Computed values

formula  symmetry  theory  volume of the unit cell (Z = 1) [Å³]  volume per atom [Å³]
hexagonal Mg4IrPdIn2  P-6m2  PBEsol  154.2  19.28